First-principles data

formula & space group & theory & result \\
\hline
Cu2GeTeSe2 & Cmc21, no. 36 & HSE06+D3 & unit cell volume (Z = 4) 535.9 Å³ \\
BaPbCl4 & P4/mmm & GGA-PBEsol & unit cell volume (6 atoms) 176.9 Å³ \\
tungsten mononitride & P63/mmc, no. 194 & SevenNet-l3i5 (machine-learned potential) & unit cell volume (4 atoms) 40.58 Å³; volume per atom 10.15 Å³ \\
Y3Ag & P4/mmm, no. 123 & r²SCAN+SOC & unit cell volume (Z = 1) 115.4 Å³ \\
C15H14BrN2O3V & Pc & r²SCAN+rVV10 & unit cell volume 733.0 Å³; number of formula units Z 2 \\
Na2YBiS4 & C2 & r²SCAN+rVV10 & unit cell volume 359.7 Å³; number of atoms in the cell 16 \\
NaGaIn2Cl6 & R-3, no. 148 & r²SCAN & unit cell volume (hexagonal axes, 30 atoms) 779.8 Å³; volume per atom 25.99 Å³ \\
KCu3Te2 & P-1, no. 2 & r²SCAN & unit cell volume 280.6 Å³; number of formula units Z 2 \\
Ag2PbRhF8 & P2/m & r²SCAN & unit cell volume 172.9 Å³; number of atoms in the cell 12; volume per atom 14.41 Å³ \\
Ca4SeSF4 & Cmmm, no. 65 & HSE & unit cell volume (Z = 2) 343.2 Å³ \\
LaAlPAs & P-4m2, no. 115 & PET-OMAD-S (machine-learned potential) & unit cell volume 225.2 Å³; number of atoms in the cell 8 \\
Pb3CGe2 & I-4m2, no. 119 & r²SCAN-L & unit cell volume 332.4 Å³; number of formula units Z 2; volume per atom 27.70 Å³ \\
TlEu(CO3)2 & C2/c, no. 15 & r²SCAN & unit cell volume (Z = 4) 562.0 Å³ \\
In5AlN6 & Cm, no. 8 & GGA-PBEsol & unit cell volume (24 atoms) 349.6 Å³ \\
lanthanum chromite & Pnma, no. 62 & GGA-PBE & unit cell volume (Z = 4) 238.2 Å³ \\
Ca2FePdH6 & P-3m1, no. 164 & r²SCAN & unit cell volume (Z = 1) 104.4 Å³ \\
rutile tin dioxide & P42/mnm, no. 136 & DFT-LDA & unit cell volume (6 atoms) 73.17 Å³; volume per atom 12.20 Å³ \\
InAl3PAs3 & Pmm2, no. 25 & PET-MAD-S 1.6 (machine-learned potential) & unit cell volume 188.4 Å³; number of formula units Z 1 \\
K2Na2TiTe4 & C222, no. 21 & MACE-MPA-0+D3(BJ) (machine-learned potential) & unit cell volume 662.0 Å³; number of atoms in the cell 18 \\
InHfCl4F & C2/m, no. 12 & r²SCAN+rVV10 & unit cell volume (14 atoms) 348.0 Å³ \\
NiIr5 & P-6m2, no. 187 & r²SCAN & unit cell volume (6 atoms) 82.38 Å³; volume per atom 13.73 Å³ \\
CaIn2S3O & Cm, no. 8 & GGA-PBEsol & unit cell volume 291.6 Å³; number of formula units Z 2 \\
ordered Si0.3Ge0.7 & I-4m2, no. 119 & GGA-PBEsol & unit cell volume (20 atoms) 437.6 Å³; volume per atom 21.88 Å³ \\
V3Cr4Si & Pmmm, no. 47 & MACE-MPA-0 (machine-learned potential) & unit cell volume (8 atoms) 98.25 Å³ \\